Calculated properties

Pt₂Si₃ (space group P-3m1, trigonal)
functional: PBE
volume of the conventional unit cell: 81.52 Å³
number of formula units Z: 1
volume per atom: 16.30 Å³

Ta3WAs4 (space group P-1)
functional: MACE-MPA-0 (machine-learned potential)
conventional cell volume (16 atoms): 274.5 Å³
volume per atom: 17.16 Å³

Sc2Ti3Be2B8N2 (space group P-3m1)
functional: PBEsol
unit cell volume: 145.2 Å³
number of atoms in the cell: 17

defect chalcopyrite Ga₂HgSe₄
functional: r2SCAN
cell volume V: 365.8 Å³
number of atoms in the cell: 14
volume per atom: 26.13 Å³

ReSSe (space group R3m, rhombohedral)
functional: optB88-vdW
unit cell volume (hexagonal axes): 173.8 Å³
number of formula units Z: 3

Hf3GaC (space group Pm-3m)
functional: r2SCAN
unit cell volume (Z = 1): 86.88 Å³
volume per atom: 17.38 Å³

ThUP2 (space group R-3m)
functional: PBE
cell volume V (hexagonal axes): 281.0 Å³
number of atoms in the cell: 12

V₄IBr₇ (space group P3m1, trigonal)
functional: r2SCAN+D3(BJ)
remark: not the ground state
cell volume V (12 atoms): 318.9 Å³
volume per atom: 26.57 Å³

IrNaS₂ (space group P-3m1, trigonal)
functional: GAM
unit cell volume: 73.38 Å³
number of formula units Z: 1

TiNb (space group Pnma)
functional: r2SCAN+D4
unit cell volume: 279.7 Å³
number of formula units Z: 8
volume per atom: 17.48 Å³

ZnPb₂Cl₆ (space group I4/mmm, tetragonal)
functional: LDA
unit cell volume: 396.9 Å³
number of formula units Z: 2

MnH₃F₅ (space group C2, monoclinic)
functional: r2SCAN+U+rVV10
volume of the conventional unit cell: 202.7 Å³
number of atoms in the cell: 18
volume per atom: 11.26 Å³

Fe₆BSi₂ (space group P-62m, hexagonal)
functional: SOGGA
unit cell volume (9 atoms): 92.89 Å³

Al₃GaAs₂PSb (space group Cm, monoclinic)
functional: mBEEF
remark: doubtful: the cell isn't fully relaxed
volume of the unit cell: 380.4 Å³
number of formula units Z: 2

CuHgSeI (space group Pmma)
functional: HSE06+D3
unit cell volume: 435.2 Å³
number of formula units Z: 4

WCr₃Sb₈ (space group P422, tetragonal)
functional: PBEsol
cell volume: 239.3 Å³
number of atoms in the cell: 12
volume per atom: 19.94 Å³

Tl₂Rb₂Cl₅ (space group Ima2, orthorhombic)
functional: r2SCAN+rVV10
conventional cell volume: 1274 Å³
number of formula units Z: 4

Al₂InP₂Sb (space group I-4m2, tetragonal)
functional: HSE06
unit cell volume (Z = 2): 298.8 Å³
volume per atom: 24.90 Å³

AlSi₄C₄N (space group R3m, rhombohedral)
functional: r2SCAN+rVV10
unit cell volume (hexagonal axes, 30 atoms): 310.2 Å³
volume per atom: 10.34 Å³

CuIrRuW (space group Pmmm, orthorhombic)
functional: SevenNet-0 (machine-learned potential)
unit cell volume (Z = 1): 56.88 Å³

SnCdMgGeO₆ (space group R3, rhombohedral)
functional: PBEsol
unit cell volume (hexagonal axes): 329.2 Å³
number of formula units Z: 3
volume per atom: 10.97 Å³

K₂GeTe₃ (space group P-1, triclinic)
functional: r2SCAN+rVV10
unit cell volume (Z = 2): 447.5 Å³

Ni₇Ge₃Si (space group P-6m2, hexagonal)
functional: HSE06
volume of the conventional unit cell: 129.7 Å³
number of atoms in the cell: 11
volume per atom: 11.79 Å³

Cu3Cd2AsO6 (space group C2/m)
functional: r2SCAN
conventional cell volume (24 atoms): 311.9 Å³

P4N3Cl11 (space group P1)
functional: r2SCAN+D4
conventional cell volume (Z = 1): 456.3 Å³

Ga₂Zn₂S₅ (space group P1, triclinic)
functional: r2SCAN
conventional cell volume (Z = 2): 371.2 Å³

AgNaRb₂Se₂ (space group Ibam, orthorhombic)
functional: r2SCAN+rVV10
cell volume V: 689.5 Å³
number of formula units Z: 4

SnK₄Se₄ (space group P-43n, cubic)
functional: r2SCAN+rVV10
unit cell volume (Z = 8): 2429 Å³

NiMnAs (space group Pnma, orthorhombic)
functional: PBE
volume of the unit cell: 161.2 Å³
number of formula units Z: 4

Ag₃CuY₂ (space group P4mm, tetragonal)
functional: r2SCAN
volume of the unit cell: 122.0 Å³
number of formula units Z: 1
volume per atom: 20.34 Å³

AgPdZr (space group I4mm, tetragonal)
functional: r2SCAN
unit cell volume (6 atoms): 107.8 Å³
volume per atom: 17.96 Å³

AgCuAlInTe4 (space group I-4)
functional: HSE06
unit-cell volume (Z = 2): 491.5 Å³